Computed values

Ni4Cu3In [Pmma] | r2SCAN | EFG Vzz (In): -2.26 ×10²¹ V/m² | EFG asymmetry parameter η at the In site: 0.96 | magnitude of CQ(In): 42.2 MHz | maximum indium nuclear quadrupole resonance (NQR) frequency: 6.46 MHz
CaCdFe₂Ge₄O₁₂ [C2] | PBEsol+DMFT | largest persistent d-electron local moment in the paramagnet: 3.859 μ_B | maximum short-time (τ = 0) d-shell moment: 3.878 μ_B
LaCoIrO₆ [P312], 300 K | r²SCAN+U | lattice thermal conductivity: 5.4 W/mK | kL (no isotope scattering): 5.4 W/mK | polycrystalline lattice thermal conductivity (100 nm grain size): 4.1 W/mK | thermal diffusivity of the lattice: 2.2 mm²/s | CV per unit volume: 2.44 MJ/(m³ K) | heat-capacity-weighted anharmonic linewidth-to-frequency ratio in percent: 1.2
BaLi₂AgZn [I4mm] | PBEsol | bulk modulus K: 25 GPa
Mn2Fe3Pd2Ni3 [P4/mmm] | PBEsol+DMFT | largest persistent d-electron local moment in the paramagnet: 3.539 μ_B | maximum short-time (τ = 0) d-shell moment: 3.695 μ_B
CuAu₁₄Si [Amm2] | r2SCAN | n(Cu 3d) per atom summed over filled states: 9.8 | DOS-weighted average of E − EF over occupied Cu 3d states: -2.30 eV | n(Au 5d) per atom summed over filled states: 9.7 | DOS-weighted average of E − EF over occupied Au 5d states: -4.48 eV | n(Si 3p) per atom summed over filled states: 3.0 | DOS-weighted average of E − EF over occupied Si 3p states: -5.27 eV
CdZnSn₂As₄ [I4̄], 600 K | r²SCAN+rVV10 | median mean free path of heat carriers: 120 nm | κ-weighted median phonon speed: 2.2 km s⁻¹ | thermal-conductivity-weighted median phonon lifetime: 49 ps
ZrO2 [Pca21], As on Zr's site | r²SCAN with HSE06 band edges | E(+1/−1) - E_VBM: 2.48 eV | E_CBM - E(+1/−1): 3.02 eV
Y₈Pt₃AsTe₄ [R3̄m] | r²SCAN+rVV10 | ρ × λ (worst axis): 35.2 ×10⁻¹⁶ Ω m²
NbVN [P4/nmm] | HSE06 (remark: without LO-TO splitting) | highest-frequency Γ mode without LO–TO splitting: 569 cm-1
Si2ON2 [Cmc21], Cl on N's site | HSE06 | zero-phonon line (ZPL) for hole capture at q = -1: 4.18 eV | emission FWHM at 300 K for hole capture in charge state -1: 0.79 eV
SmPd₃S₄ [Pm3̄n] | r2SCAN | unscreened Drude plasma energy: 2.50 eV | lowest plasmon energy: 19.24 eV | solar-weighted absorptance of an optically thick sample: 62 % | VLT (10 nm film): 36 % | mean imaginary part of the interband dielectric function from 800 to 2500 nm: 7.5
BaAu₁₀Sn [Pmmm] | r2SCAN | EFG Vzz (Ba): 6.75 ×10²¹ V/m² | EFG asymmetry parameter η at the Ba site: 0.54 | magnitude of CQ(Ba): 38.5 MHz | maximum barium nuclear quadrupole resonance (NQR) frequency: 20.2 MHz | EFG Vzz (Sn): 10.9 ×10²¹ V/m² | EFG asymmetry parameter η at the Sn site: 0.82
Rh₈CoNi [P2/m] | LDA (remark: doubtful: it includes the strain energy of another functional's geometry) | E_form: 0.05 eV/atom
Sr5Si3 on AlGaAs2(001) | r2SCAN | interfacial energy: -0.92 J/m²
K₂Cr₃Te₆ [C2/m] | r²SCAN+rVV10 | E_form: -0.70 eV/atom
PdGaAl [F4̄3m] | r2SCAN | Pd 4d partial density of states at the Fermi level per eV per Pd atom: 0.16 | Ga 4s partial density of states at the Fermi level per eV per Ga atom: 0.062 | Ga 4p partial density of states at the Fermi level per eV per Ga atom: 0.40 | Al 3p partial density of states at the Fermi level per eV per Al atom: 0.33
SnS₂ [R3̄m] | r²SCAN+rVV10 | Bader volume averaged over Sn sites: 14.4 Å^3 | Bader volume averaged over S sites: 27.8 Å^3
Mg₂Ga₂Se₂S₃ [P3̄m1] | r²SCAN+rVV10 | shortest Ga–S bond length: 2.18 Å | shortest Ga–Se bond length: 2.45 Å | shortest Mg–S bond length: 2.54 Å
Sr₂AcTaO₆ [P2₁/c] | r2SCAN | n(O 2p) per atom summed over filled states: 5.0 | occupied O 2p band centre relative to the VBM: -1.65 eV
ZrCuAl [Imma] | r2SCAN | elastic modulus c44: 84.2 GPa | elastic modulus c55: 76.9 GPa | elastic modulus c66: 79.5 GPa
Pb₄SbAsBr₂ [I4̄m2], +4.5% (001) biaxial strain | WC | volume: 34.1 Å^3/atom
Bi₂GeO₅ [Cmc2₁] | HSE06 | theoretical E_gap: 3.76 eV; vs expt.: Bi2GeO5 (orthorhombic, Cmc21): optical gap 3.35 eV (powder, nanostructure, from absorption edge near 370 nm, nanosheet microflowers, UV-vis diffuse reflectance)
Sr₃Sn₂O₇ [Cmcm], O hopping between interstitial positions, path: the easiest | HSE06 on a learned potential's paths | diffusion barrier: 1.57 eV